Calculated properties

r²SCAN predicts that NiCu2Zn2 (Cmmm) has a color coordinate L* of 83, an a* coordinate in CIELAB color space of 1, a b* of 12 and a C* (CIELAB color) of 12.

PBEsol gives orthorhombic ordered Ge1.5Si1.5C (Pmm2, #25) a lowest zone-centre optic mode frequency (negative when imaginary) of 81.63 cm⁻¹.

rVV10 predicts that triclinic C18H24N2O4 (P-1, #2) (remark: doubtful) has an effective mass of electrons of 2.18 m₀.

r²SCAN gives TlPt2S3 (P-3m1) an energy above the ground-state hull of 0.0 meV atom⁻¹, a cohesive energy of 4.27 eV per atom, a density ρ of 8.56 g/cm^3 and a formation enthalpy with spin-orbit coupling of -0.518 eV per atom.

r2SCAN+rVV10 with HSE06 band edges predicts that a N-for-O substitution in rhombohedral Bi6 O12 W1 (R-3, #148) (Wyckoff site 18f, x = 0.04, y = 0.17, z = 0.88) has a spectral width of the emission at room temperature (e⁻ capture, initial q = 0) of 0.60 eV.

PBEsol predicts that scheelite-type PbWO4 (I41/a) (started as C2/c) has a static dielectric constant of 22.7. Experimentally, it has a static permittivity of 21.4 (ceramic, microwave frequency).

r²SCAN gives trigonal Ba1 Ge2 Y1 Zn2 (P-3m1, #164) a free-carrier plasma energy without interband screening of 3.12 eV, a minimum unscreened plasma energy over polarizations of 1.78 eV, a lowest volume plasmon energy E_p of 12.16 eV, a solar absorptance of an opaque sample of 54 %, a fraction of daylight transmitted by a 10-nm-thick film of 32 % and a width of the hyperbolic frequency range of 0.18 eV.

r²SCAN gives tetragonal C1 Mn2 Ti1 (I4/mmm, #139) a shear modulus of 112 GPa and a Young modulus of 259 GPa.

r²SCAN predicts that the (11-20) face of rhombohedral Co4 Ga3 Sn1 (R-3m, #166) has a C adsorption energy (r2SCAN) of 2.718 eV, a ΔE_ads(CH3) at the r²SCAN level of 0.85 eV and a r2SCAN adsorption energy of C relative to that of CH3 of 1.87 eV.

r2SCAN+rVV10 gives the (111) face of orthorhombic Pd1 Te2 (Cmce, #64) (Te termination above Te and 2 Pd) a displacement of surface tellurium atoms away from the middle of the slab of -0.07 Å.

r²SCAN predicts that monoclinic B1 N6 P3 (C2, #5) has a density ρ of 3.23 g/cm^3, an energy relative to competing phases of 337 meV atom⁻¹ and a cohesive energy of 4.78 eV per atom.

r²SCAN gives tetragonal Ca1 Sr1 Zn1 (P4/nmm, #129) a formation energy of -0.14 eV per atom.